Calculated properties

Task: estimate the r2SCAN+rVV10 with HSE06 band edges result for R-3m B6P(10-11) on P21/m ZrS3(001).
Answer: valence band offset of the film with respect to the substrate -0.586 eV and conduction band offset of the film with respect to the substrate 0.651 eV

Q: What does r2SCAN+rVV10 with HSE06 band edges give for InGaAs$_2$(112) [zincblende (110)] with a rhombohedral MoS$_2$(0001) overlayer?
A: The valence band offset of the film with respect to the substrate is -0.569 eV and the conduction band offset of the film with respect to the substrate is 0.283 eV.

Task: estimate the HSE06 result for F-43m CuBr(100) on F-43m GaAs(100), fit 2 (remark: not checked against measurements).
Answer: valence band offset of the film with respect to the substrate 0.23 eV and conduction band offset of the film with respect to the substrate 1.07 eV
Measurements on the interface of GaAs with CuBr find a valence band offset of 0.85 eV (GaAs's edge is the higher, photoemission) and a conduction band offset of 0.74 eV (CuBr's edge is the higher, photoemission).

Q: What does r2SCAN+rVV10 with dielectric-dependent hybrid r2SCAN band edges give for GaP(110) with a ZnSnP$_2$(110) overlayer (remark: not checked against measurements)?
A: The valence band offset of the film with respect to the substrate is 0.20 eV and the conduction band offset of the film with respect to the substrate is -0.32 eV.

Q: What does r2SCAN+rVV10 with HSE06 band edges give for K$_2$Se(111) with a MnPS$_3$(001) overlayer?
A: The valence band offset of the film with respect to the substrate is -2.02 eV and the conduction band offset of the film with respect to the substrate is -1.99 eV.

Q: What does r2SCAN+rVV10 with HSE06 band edges give for WSe$_2$(0001) with a MgTiO$_3$(0001) overlayer?
A: The valence band offset of the film with respect to the substrate is -1.49 eV and the conduction band offset of the film with respect to the substrate is 2.37 eV.

Q: What does r2SCAN+rVV10 with HSE06 band edges give for P-4m2 Si3Ge(210) [diamond structure (310)] on Pnma GeS(100)?
A: The valence band offset of the film with respect to the substrate is 0.48 eV and the conduction band offset of the film with respect to the substrate is -0.38 eV.

Q: What does r2SCAN+rVV10 with HSE06 band edges give for P41212 SiO2(101) on Pnma LaBO3(100), fit 2?
A: The valence band offset of the film with respect to the substrate is -1.31 eV and the conduction band offset of the film with respect to the substrate is -0.486 eV.